ensemble Monte Carlo (on r2SCAN's valleys corrected by HSE06, with an input set by hand) run on AgCd2GaS4 (I-42m), bands: hse06, direction: fastest, kelvin: 300, field: 100, length: 50, height: 1.02 (remark: with an input chosen by hand) finished: peak electron drift velocity = 1.82 10⁷ cm/s, electron drift velocity reduction from E_peak to 2E_peak = 35 %, electron drift velocity under an applied field of 100 kV/cm = 1.29 10⁷ cm/s, average electron velocity over the first 50 nm at 100 kV/cm = 2.45 10⁷ cm/s